Calculations on PtAgRu6 [P2/m] with PBEsol+DMFT yield a γ$_{el}$ of 20.168 mJ/(mol K²). Calculations on Ni2Co3In3 [P-62m] (on the lattice of Pd2Co3In3) with PBEsol+DMFT yield a γ$_{el}$ of 241.84 mJ/(mol K²). With PBEsol+DMFT, we obtain for L10 IrV [P4/mmm] a γ$_{el}$ of 6.552 mJ/(mol K²). Calculations on TiCo2Ni [I-4m2] with PBEsol+DMFT yield a γ$_{el}$ of 41.12 mJ/(mol K²). With PBEsol+DMFT, we obtain for rhombohedral Al$_{9}$CoRuNb [R3] a γ$_{el}$ of 52.62 mJ/(mol K²). Calculations on monoclinic Ir$_{10}$NbZr [C2/m] with PBEsol+DMFT yield a γ$_{el}$ of 19.82 mJ/(mol K²). Calculations on orthorhombic Ga$_{2}$InRu$_{6}$Hf$_{3}$ [Immm] with PBEsol+DMFT yield a γ$_{el}$ of 31.21 mJ/(mol K²). With PBEsol+DMFT, we obtain for NbNi6In [P4/mmm] a γ$_{el}$ of 3.608 mJ/(mol K²).